DFT results

According to r2SCAN with HSE06 band edges, Ge on the Be site in BeCdGe2P4 in I-4 (in the growth that favours it most) (remark: further charges may be stable) has a ΔEf(q = +2) with the Fermi energy at the VBM of -0.89 eV, a ΔEf(q = +1) with the Fermi energy at the VBM of 0.06 eV and a ΔEf(q = 0) with the Fermi energy at the VBM of 1.34 eV.
At the r2SCAN with HSE06 band edges level, Mg replacing Y in SrY2Si3O10 in P-1 (site 2i at 0.34 0.24 0.69, in the growth that favours it most) (remark: further charges may be stable) shows a formation energy (EF = Eg/2) of -0.07 eV.
According to r2SCAN+SOC, MgHg2Te3 in Cc (remark: The undoped crystal's own electrons and holes change the coefficient by 10 μV/K or more up to 10¹⁸ per cm³ at 600 K and up to 10¹⁹ at 900 K, and the second set's often at heavier doping and lower temperature too. Those values, of which some even have their sign reversed, hang on the gap, and on giving electrons and holes the same relaxation time. r2SCAN usually makes a gap too narrow. HSE06 gives these bands a gap of 0.77 eV) has a lowest principal conductivity over scattering time at 300 K without doping of 0.00016 ×10¹⁸ per Ω m s, a lowest principal conductivity over scattering time at 600 K without doping of 0.036 ×10¹⁸ per Ω m s and a lowest principal conductivity over scattering time at 900 K without doping of 0.27 ×10¹⁸ per Ω m s.
At the r2SCAN+SOC level, LaAuO in P4/nmm (remark: The undoped crystal's own electrons and holes change the coefficient by 10 μV/K or more up to 10¹⁹ per cm³ at 600 K and up to 10²⁰ at 900 K, and the second set's often at heavier doping and lower temperature too. Those values, of which some even have their sign reversed, hang on the gap, and on giving electrons and holes the same relaxation time. r2SCAN usually makes a gap too narrow. HSE06 gives these bands a gap of 0.34 eV) shows a S_undoped(300 K) of -267 μV/K, a S_undoped(600 K) of -198 μV/K and a S_undoped(900 K) of -155 μV/K.
According to PBEsol on HSE06 bands+SOC, wurtzite magnesium selenide in P6_3mc has a 300 K electron mobility averaged over x, y and z of 295.5 cm²/(V s), a basal-plane component of the electron mobility tensor at 300 K of 305.4 cm²/(V s), an electron mobility along the c axis at 300 K of 275.9 cm²/(V s), an electron mobility μe in the loading direction at T = 300 K of 305.4 cm²/(V s), a mean transverse electron mobility (⊥ to the loading axis, 300 K) of 290.6 cm²/(V s) and a 300 K hole mobility μp, avg. over crystal directions of 17.72 cm²/(V s).
At the DFT-r2SCAN level, Ti4NbMoNi2 in P4/mmm shows a bulk elastic modulus of 160 GPa.
At the DFT-r2SCAN level, Y2HfRh5B2 in P4/mbm shows an Y 4d partial density of states at the Fermi level per eV per Y atom of 0.13, a Hf 5d partial density of states at the Fermi level per eV per Hf atom of 0.24, a Rh 4d partial density of states at the Fermi level per eV per Rh atom of 0.24 and a B 2p partial density of states at the Fermi level per eV per B atom of 0.13.
According to r2SCAN+rVV10, Lu3SCl7 in P3m1 has an in-plane electron effective mass m*ab of 0.92 m₀ and an electron m* (∥ c) of 3.8 m₀.